Simulation summary

formula	symmetry	method	remark	result
TcReW2	P42/mmc, tetragonal	r²SCAN	-	cell volume V 123.0 Å³; number of atoms in the cell 8
HfCdAg2S2Te2	Fmm2, orthorhombic	rev-vdW-DF2	-	cell volume V 931.8 Å³; number of formula units Z 4; volume per atom 29.12 Å³
AsN	Cm, monoclinic	r2SCAN+D3(BJ)	-	cell volume V 186.6 Å³; number of atoms in the cell 8
LuNa3I6	C2, monoclinic	r2SCAN+rVV10	-	cell volume V (20 atoms) 737.6 Å³
Fe2Pb	P-3m1	GGA-PBEsol	-	cell volume V 90.41 Å³; number of formula units Z 2; volume per atom 15.07 Å³
UPtGa	P-62m	GAM	doubtful	cell volume V (Z = 3) 185.0 Å³; volume per atom 20.56 Å³
BiSi2TaO8	I-4m2, tetragonal	MACE-MPA-0 (machine-learned potential)	-	cell volume V (24 atoms) 285.9 Å³
Bi2Ga2Cs2O	C2/m, monoclinic	revPBE0	-	cell volume V 475.5 Å³; number of atoms in the cell 14
Ag5Al	P-62m	r²SCAN	-	cell volume V (Z = 1) 101.0 Å³
MnSiN2	I-42d, tetragonal	r²SCAN	-	cell volume V (32 atoms) 346.6 Å³
Ga2Al5N4Bi3	R3m	PET-OMAD-S (machine-learned potential)	-	cell volume V (hexagonal axes) 723.1 Å³; number of atoms in the cell 42
Sb8S3	R-3m, rhombohedral	r2SCAN+D4	-	cell volume V (hexagonal axes, Z = 3) 926.0 Å³
MgSiN2	R-3m, rhombohedral	r²SCAN	-	cell volume V (hexagonal axes) 100.7 Å³; number of atoms in the cell 12
ScSiB	P-6m2	r2SCAN+rVV10	-	cell volume V 38.85 Å³; number of atoms in the cell 3
Ta2GeSi3	P4mm	BEEF-vdW	-	cell volume V 90.73 Å³; number of formula units Z 1
Mg2BaS3	Immm, orthorhombic	r²SCAN	-	cell volume V 279.7 Å³; number of atoms in the cell 12
Gd3La13O23	P3m1, trigonal	r²SCAN	-	cell volume V (Z = 1) 640.8 Å³
FeAgS2O8	C2/m, monoclinic	PET-OMat-S (machine-learned potential)	-	cell volume V 338.1 Å³; number of atoms in the cell 24
TlFeSe2	C2/m	r²SCAN	-	cell volume V (16 atoms) 435.2 Å³; volume per atom 27.20 Å³
orthorhombic Ni3La4O10	Cmce, orthorhombic	vdW-DF-cx	-	cell volume V (Z = 4) 802.4 Å³
Al2In2SSe3	Cm, monoclinic	DFT-LDA	-	cell volume V (16 atoms) 402.4 Å³
AlBe2PSe2	Cmc21, orthorhombic	HSE	-	cell volume V 437.5 Å³; number of formula units Z 4
RbNaAsH	P3m1	r2SCAN+rVV10	-	cell volume V (4 atoms) 103.6 Å³
Nb2TaZr2N5	R3m, rhombohedral	GGA-PBEsol	-	cell volume V (hexagonal axes, 30 atoms) 329.2 Å³
InAg6Mg2	P42/mnm, tetragonal	r²SCAN	-	cell volume V 324.2 Å³; number of formula units Z 2; volume per atom 18.01 Å³
MoWN2	Cc, monoclinic	r²SCAN	-	cell volume V 326.0 Å³; number of formula units Z 8; volume per atom 10.19 Å³
Ga2GeO5	P-1, triclinic	r²SCAN	-	cell volume V (32 atoms) 339.5 Å³; volume per atom 10.61 Å³
Pd9MnTa2	P4/mmm, tetragonal	r²SCAN	-	cell volume V 181.7 Å³; number of atoms in the cell 12
TiRu4Ta3	I4/mmm, tetragonal	PET-OMat-S (machine-learned potential)	-	cell volume V 250.5 Å³; number of formula units Z 2
Nb2TiO4	P1, triclinic	r2SCAN+U	-	cell volume V 740.9 Å³; number of atoms in the cell 63
wurtz-stannite SnCdLi2S4	-	r2SCAN+rVV10	-	cell volume V 359.2 Å³; number of formula units Z 2
W3Ta	Immm, orthorhombic	r²SCAN	-	cell volume V 130.6 Å³; number of formula units Z 2